At the r2SCAN meta-GGA level, Hg4SnPb3S4 [P3m1] shows a cell volume V (Z = 1) of 344.6 Å³ and a volume per atom of 28.72 Å³. According to HSE06 hybrid DFT, Cu2InGaO4 [No. 164] has a unit cell volume of 98.80 Å³ and a number of formula units Z of 1. According to MACE-MPA-0 (machine-learned potential), TaSiC2 [P63mc] has a unit cell volume (Z = 2) of 99.73 Å³ and a volume per atom of 12.47 Å³. At the DFT (PBEsol) level, GaAlN2 [No. 156] shows a cell volume V of 87.32 Å³, a number of atoms in the cell of 8 and a volume per atom of 10.91 Å³. At the r2SCAN meta-GGA level, InAl3BN5 [No. 8] shows a volume of the conventional unit cell (20 atoms) of 205.4 Å³. At the DFT-LDA level, Li5TlIn [No. 160] shows a unit cell volume (hexagonal axes, Z = 3) of 355.1 Å³. At the r2SCAN meta-GGA level, MnRuCo2Pt2Ni2 [P4/mmm] shows a unit-cell volume (Z = 2) of 204.3 Å³. At the r²SCAN+rVV10 level, RbCrP2Se2S5 [No. 5] shows a cell volume V of 549.6 Å³ and a number of formula units Z of 2. At the PBE+D3(BJ) level, BiSbSTe2 [No. 160] shows a unit cell volume (hexagonal axes, 15 atoms) of 441.2 Å³. At the PET-OMat-S (machine-learned potential) level, PtNi3Ge2Si2 [No. 6] shows a unit cell volume (8 atoms) of 109.7 Å³ and a volume per atom of 13.72 Å³. According to r2SCAN meta-GGA, In4N2PAs [P3m1] has a cell volume of 167.5 Å³ and a number of atoms in the cell of 8. According to GFN1-xTB (tight binding), In2AsP [Pmn21] has a cell volume V of 217.8 Å³ and a number of formula units Z of 2. According to r2SCAN meta-GGA, LaCu [No. 62] has a cell volume of 196.6 Å³ and a number of formula units Z of 4. According to r2SCAN meta-GGA, Pd2Ga [No. 62] has a cell volume V of 175.7 Å³, a number of atoms in the cell of 12 and a volume per atom of 14.64 Å³. At the r²SCAN+D3(BJ)-ATM level, Al4BAs3Bi2 [No. 160] shows a conventional cell volume (hexagonal axes, Z = 3) of 728.7 Å³. According to optB88-vdW, SnGe8Si3 [No. 156] has a volume of the unit cell of 291.3 Å³ and a number of atoms in the cell of 12. At the r²SCAN+rVV10 level, Fr3AuSe2 [R-3c] shows a conventional cell volume (hexagonal axes, Z = 6) of 1624 Å³ and a volume per atom of 45.11 Å³. At the BEEF-vdW level, ScAuO2 [No. 166] shows a unit cell volume (hexagonal axes, Z = 3) of 172.8 Å³ and a volume per atom of 14.40 Å³. At the r²SCAN+rVV10 level, Sc2Te2S [No. 12] shows a unit cell volume (20 atoms) of 528.4 Å³. According to r2SCAN meta-GGA, Cs2Mg2PtTiSb2O12 [No. 3] has a conventional cell volume of 928.8 Å³ and a number of formula units Z of 3. At the r2SCAN meta-GGA level, Li11Nb12O36 [No. 1] shows a unit cell volume (59 atoms) of 637.8 Å³. According to r²SCAN+rVV10, half-Heusler MgPdSb has a unit cell volume of 246.7 Å³, a number of formula units Z of 4 and a volume per atom of 20.56 Å³. According to r2SCAN meta-GGA, calcium magnesium silicide [No. 62] has a conventional cell volume of 273.6 Å³ and a number of atoms in the cell of 12. At the MS0 level, UAs2O6 [No. 164] shows a conventional cell volume of 106.6 Å³, a number of atoms in the cell of 9 and a volume per atom of 11.85 Å³. According to DFT (PBEsol), La4P3Te [No. 221] has a volume of the conventional unit cell of 225.7 Å³ and a number of formula units Z of 1. At the DFT (PBEsol) level, SrMo6S8 [No. 148] shows a cell volume V (hexagonal axes, Z = 3) of 822.3 Å³ and a volume per atom of 18.27 Å³. At the TM level, rock salt scandium phosphide [No. 225] shows a unit cell volume (8 atoms) of 147.7 Å³. At the r²SCAN+SOC level, Cu3Au-type Pt3In shows a unit-cell volume of 64.62 Å³ and a number of formula units Z of 1. At the HSE06 hybrid DFT level, RhAl [Cmme] shows a cell volume V (16 atoms) of 219.3 Å³. According to MACE-MPA-0 (machine-learned potential), HgPb4S5 [No. 166] has a cell volume V (hexagonal axes, 30 atoms) of 777.3 Å³. At the r2SCAN meta-GGA level, ScNiZn11 [No. 12] shows a cell volume V of 371.8 Å³ and a number of atoms in the cell of 26. At the PET-OMat-S (machine-learned potential) level, half-Heusler ScNiSb shows a unit cell volume of 227.4 Å³ and a number of formula units Z of 4.